L12 AgPt3, inner-shell 3d electrons of Ag atoms, reference: silver, in space group 225; r²SCAN; core-electron binding energy (CEBE) measured from the Fermi level 367.57 eV; XPS chemical shift -0.73 eV; initial-state contribution to the core-level shift -0.53 eV; core-hole screening contribution to the binding energy shift -0.20 eV
Heusler AlMnPd2, inner-shell 3d electrons of Pd atoms, reference: palladium, in space group 225; r²SCAN; core-electron binding energy (CEBE) measured from the Fermi level 336.71 eV; XPS chemical shift 1.63 eV; initial-state contribution to the core-level shift 1.02 eV; core-hole screening contribution to the binding energy shift 0.61 eV
HfTi7N8 (space group Fm-3m), Hf 4f core level, reference: hafnium, in space group 194; r²SCAN; core-electron binding energy (CEBE) measured from the Fermi level 14.66 eV; XPS chemical shift 0.46 eV; initial-state contribution to the core-level shift 0.03 eV; core-hole screening contribution to the binding energy shift 0.44 eV
δ-Al3Pd2, inner-shell 3d5/2 electrons of Pd atoms; HSE; core-electron binding energy (CEBE) measured from the Fermi level 335.25 eV